Within HSE06, EuSc₂O₄I (P4/mmm) is found to have a cell volume V of 132.0 Å³ and a number of formula units Z of 1.
Within SevenNet-l3i5 (machine-learned potential), IrNiCu₄ (P4/mmm) is found to have a cell volume V of 73.34 Å³ and a number of formula units Z of 1.
Within r2SCAN, YTa3Ru2 (P4/mmm) is found to have a cell volume V of 106.3 Å³, a number of formula units Z of 1 and a volume per atom of 17.72 Å³.
Within PBEsol, ordered Ba₀.₅Sr₀.₅ZrO₃ (P4/mmm) is found to have a cell volume V (10 atoms) of 143.1 Å³ and a volume per atom of 14.31 Å³.
Within PET-OMat-S (machine-learned potential), chalcopyrite LiInS2 (I-42d) is found to have a cell volume V (16 atoms) of 373.3 Å³.
Within HSE06, In₃Ga₃TeSe₅Cl₆ (P1̄) is found to have a cell volume V of 1130 Å³ and a number of formula units Z of 2.
Within PBEsol, PtCd₂ (Fm3̄m) is found to have a cell volume V (Z = 4) of 253.3 Å³ and a volume per atom of 21.11 Å³.
Within CHGNet 0.3.0 (machine-learned potential), hexagonal Na3P (P63/mmc) is found to have a cell volume V of 188.8 Å³, a number of formula units Z of 2 and a volume per atom of 23.60 Å³.